{"formula": "Hg2MgSe4Zn", "sg": "Pmm2", "xc": "GGA-PBEsol", "volume of the conventional unit cell [Å³]": 212.3, "number of atoms in the cell": 8, "volume per atom [Å³]": 26.54}
{"formula": "Hg4SSe3", "sg": "R3m", "xc": "r²SCAN", "volume of the conventional unit cell (hexagonal axes) [Å³]": 687.8, "number of atoms in the cell": 24}
{"formula": "Ge8La5", "sg": "Fdd2", "xc": "HSE", "volume of the conventional unit cell [Å³]": 2645, "number of atoms in the cell": 104, "volume per atom [Å³]": 25.43}
{"formula": "Sr2HfPtO6", "sg": "C2/m", "xc": "HSE", "volume of the conventional unit cell (20 atoms) [Å³]": 256.8}
{"formula": "GeNi3PtSi3", "sg": "Pm", "xc": "GGA-PBEsol", "volume of the conventional unit cell (8 atoms) [Å³]": 103.6}
{"formula": "CaCl2CsH", "sg": "P4/mmm", "xc": "HISS", "volume of the conventional unit cell [Å³]": 136.8, "number of atoms in the cell": 5}
{"formula": "Br2Cl2Li2Mn", "sg": "Pmm2", "xc": "MACE-MPA-0 (machine-learned potential)", "volume of the conventional unit cell [Å³]": 318.4, "number of formula units Z": 2}
{"formula": "SeTe7Zr4", "sg": "P3m1", "xc": "rVV10", "volume of the conventional unit cell (12 atoms) [Å³]": 369.4, "volume per atom [Å³]": 30.78}
{"formula": "BeCaN3V", "sg": "P21/c", "xc": "r²SCAN", "volume of the conventional unit cell [Å³]": 269.0, "number of atoms in the cell": 24, "volume per atom [Å³]": 11.21}
{"formula": "C10H8N6", "sg": "P21", "xc": "HSE06+D3", "volume of the conventional unit cell (Z = 2) [Å³]": 504.5}
{"formula": "Tl3LuIn2Se6", "sg": "C2/m", "xc": "r²SCAN", "volume of the conventional unit cell [Å³]": 663.8, "number of atoms in the cell": 24}
{"formula": "OS5Zn6", "sg": "Pm", "xc": "r²SCAN", "volume of the conventional unit cell [Å³]": 217.5, "number of formula units Z": 1}